{"formula": "Ni3Sc2", "sg": "I4/mmm", "case": "start: r²SCAN", "xc": "G₀W₀@r²SCAN", "inelastic lifetime τ of 2 eV electrons in the G0W0 approximation [fs]": 6.6, "single-shot GW inelastic MFP of excited electrons at 2 eV [nm]": 1.5, "G0W0 hole lifetime at 2 eV [fs]": 2.6, "hot-hole inelastic mean free path λh at 2 eV from one-shot GW [nm]": 0.3, "single-shot GW inelastic MFP of excited electrons at 5 eV [nm]": 0.5}
{"formula": "Hf2Sn", "sg": "P63/mmc", "case": "start: r²SCAN", "xc": "G₀W₀@r²SCAN", "inelastic lifetime τ of 2 eV electrons in the G0W0 approximation [fs]": 6.0, "single-shot GW inelastic MFP of excited electrons at 2 eV [nm]": 2.2, "G0W0 hole lifetime at 2 eV [fs]": 4.8, "hot-hole inelastic mean free path λh at 2 eV from one-shot GW [nm]": 1.6, "single-shot GW inelastic MFP of excited electrons at 5 eV [nm]": 0.5}
{"formula": "Hf5Si3N", "sg": "P63/mcm", "xc": "G₀W₀@r²SCAN", "inelastic lifetime τ of 2 eV electrons in the G0W0 approximation [fs]": 9.0, "single-shot GW inelastic MFP of excited electrons at 2 eV [nm]": 3.6, "single-shot GW inelastic MFP of excited electrons at 5 eV [nm]": 0.6, "G0W0 hole lifetime at 2 eV [fs]": 7.4, "hot-hole inelastic mean free path λh at 2 eV from one-shot GW [nm]": 1.4}
{"formula": "ScHfTi", "sg": "P-6m2", "case": "start: r²SCAN", "xc": "G₀W₀@r²SCAN", "inelastic lifetime τ of 2 eV electrons in the G0W0 approximation [fs]": 4.3, "single-shot GW inelastic MFP of excited electrons at 2 eV [nm]": 0.7, "G0W0 hole lifetime at 2 eV [fs]": 2.0, "hot-hole inelastic mean free path λh at 2 eV from one-shot GW [nm]": 0.7, "single-shot GW inelastic MFP of excited electrons at 5 eV [nm]": 0.2}
{"formula": "Sn4Sb", "sg": "R-3m", "case": "start: r²SCAN", "xc": "G₀W₀@r²SCAN", "inelastic lifetime τ of 2 eV electrons in the G0W0 approximation [fs]": 10.5, "single-shot GW inelastic MFP of excited electrons at 2 eV [nm]": 16.0, "G0W0 hole lifetime at 2 eV [fs]": 7.2, "hot-hole inelastic mean free path λh at 2 eV from one-shot GW [nm]": 7.3, "single-shot GW inelastic MFP of excited electrons at 5 eV [nm]": 3.6}
{"formula": "Bi2SbTe4", "sg": "R-3m", "case": "start: r²SCAN", "xc": "G₀W₀@r²SCAN", "inelastic lifetime τ of 2 eV electrons in the G0W0 approximation [fs]": 5.3, "single-shot GW inelastic MFP of excited electrons at 2 eV [nm]": 3.3, "G0W0 hole lifetime at 2 eV [fs]": 12.5, "hot-hole inelastic mean free path λh at 2 eV from one-shot GW [nm]": 7.9, "single-shot GW inelastic MFP of excited electrons at 5 eV [nm]": 2.4}
{"formula": "Sn3As2", "sg": "R-3m", "xc": "G₀W₀@r²SCAN", "inelastic lifetime τ of 2 eV electrons in the G0W0 approximation [fs]": 11.2, "single-shot GW inelastic MFP of excited electrons at 2 eV [nm]": 16.8, "single-shot GW inelastic MFP of excited electrons at 5 eV [nm]": 2.8, "G0W0 hole lifetime at 2 eV [fs]": 11.8, "hot-hole inelastic mean free path λh at 2 eV from one-shot GW [nm]": 10.0}
{"formula": "rock-salt YTe", "sg": "Fm-3m", "xc": "G₀W₀@r²SCAN", "inelastic lifetime τ of 2 eV electrons in the G0W0 approximation [fs]": 2.9, "single-shot GW inelastic MFP of excited electrons at 2 eV [nm]": 1.4, "single-shot GW inelastic MFP of excited electrons at 5 eV [nm]": 0.7}